Calculated properties

compound & symmetry & method & result \\
\hline
scandium selenite & No. 176 & r²SCAN & average Sc vibrational frequency ωav 281 cm-1; average Se vibrational frequency ωav 265 cm-1; average O vibrational frequency ωav 420 cm-1 \\
Rb₃CuO₂ & No. 14 & r²SCAN & average Rb vibrational frequency ωav 82 cm-1; average Cu vibrational frequency ωav 177 cm-1; average O vibrational frequency ωav 302 cm-1 \\
half-Heusler copper manganese antimonide & - & r²SCAN & average Mn vibrational frequency ωav 133 cm-1; average Cu vibrational frequency ωav 157 cm-1; average Sb vibrational frequency ωav 125 cm-1 \\
strontium hexaboride & No. 221 & r²SCAN & average Sr vibrational frequency ωav 122 cm-1; average B vibrational frequency ωav 696 cm-1 \\
CuRuTeO₆ & No. 15 & r²SCAN & average phonon frequency 361 cm-1; Debye temperature from the mean phonon frequency 692 K; widest gap in the phonon density of states 12 cm-1; zero-point energy (ZPE) 67.1 meV/atom; specific heat at constant volume at 298 K 0.439 J/(g K) \\
CdInPSe & No. 160 & r2SCAN+rVV10 & average Cd vibrational frequency ωav 100 cm-1; average In vibrational frequency ωav 120 cm-1; average P vibrational frequency ωav 287 cm-1; average Se vibrational frequency ωav 151 cm-1 \\
NaNbSeS & No. 186 & r²SCAN & average Na vibrational frequency ωav 179 cm-1; average Nb vibrational frequency ωav 210 cm-1; average Se vibrational frequency ωav 178 cm-1; average S vibrational frequency ωav 284 cm-1 \\
Cs₄PaO₂(CO₃)₃ & No. 15 & r²SCAN & average phonon frequency 418 cm-1; Debye temperature from the mean phonon frequency 803 K; widest gap in the phonon density of states 381 cm-1; zero-point energy (ZPE) 77.8 meV/atom; specific heat at constant volume at 298 K 0.350 J/(g K) \\
Cu₂NiSnO₄ & No. 10 & r2SCAN+U & average Cu vibrational frequency ωav 160 cm-1; average Ni vibrational frequency ωav 226 cm-1; average Sn vibrational frequency ωav 210 cm-1; average O vibrational frequency ωav 479 cm-1 \\